tetragonal Ta3Zr4 (space group I4/mmm) / r²SCAN / number of electrons in occupied 4d states per Zr atom 3.2 / DOS-weighted average of E − E_F over occupied Zr 4d states -1.39 eV / number of electrons in occupied 5d states per Ta atom 4.0 / DOS-weighted average of E − E_F over occupied Ta 5d states -1.58 eV
tetragonal Dy2Ni2Sn (space group P4/mbm) / r²SCAN / number of electrons in occupied 5p states per Sn atom 3.0 / DOS-weighted average of E − E_F over occupied Sn 5p states -2.80 eV
orthorhombic BrCl2K5O (space group Immm) / r²SCAN+rVV10 / number of electrons in occupied 3p states per K atom 6.0 / centroid of the occupied K 3p PDOS (E_VBM = 0) -14.37 eV / number of electrons in occupied 2p states per O atom 5.4 / centroid of the occupied O 2p PDOS (E_VBM = 0) -0.66 eV / number of electrons in occupied 4p states per Br atom 5.7 / centroid of the occupied Br 4p PDOS (E_VBM = 0) -3.95 eV
La2CuAl3 (space group Fmmm) / r²SCAN / number of electrons in occupied 5d states per La atom 2.2 / DOS-weighted average of E − E_F over occupied La 5d states -1.77 eV / number of electrons in occupied 4f states per La atom 0.1 / DOS-weighted average of E − E_F over occupied La 4f states -1.32 eV / number of electrons in occupied 3d states per Cu atom 9.7 / DOS-weighted average of E − E_F over occupied Cu 3d states -2.90 eV
triclinic C14H12N2O3S (space group P-1) / r²SCAN+rVV10 / number of electrons in occupied 2p states per N atom 3.4 / centroid of the occupied N 2p PDOS (E_VBM = 0) -5.33 eV / number of electrons in occupied 3p states per S atom 1.4 / centroid of the occupied S 3p PDOS (E_VBM = 0) -8.24 eV
CoRh3As4 (space group Pm) / r²SCAN / number of electrons in occupied 4p states per As atom 3.4 / DOS-weighted average of E − E_F over occupied As 4p states -4.84 eV
Sc3PSe2 (space group Immm) / r²SCAN / number of electrons in occupied 3d states per Sc atom 1.9 / DOS-weighted average of E − E_F over occupied Sc 3d states -3.31 eV / number of electrons in occupied 3p states per P atom 4.1 / DOS-weighted average of E − E_F over occupied P 3p states -3.69 eV / number of electrons in occupied 4p states per Se atom 4.8 / DOS-weighted average of E − E_F over occupied Se 4p states -4.94 eV
trigonal F2O6P2Pa (space group P-3m1) / r²SCAN+rVV10 / number of electrons in occupied 6d states per Pa atom 1.3 / centroid of the occupied Pa 6d PDOS (E_VBM = 0) -7.22 eV / number of electrons in occupied 5f states per Pa atom 1.7 / centroid of the occupied Pa 5f PDOS (E_VBM = 0) -2.27 eV / number of electrons in occupied 3p states per P atom 1.0 / centroid of the occupied P 3p PDOS (E_VBM = 0) -8.62 eV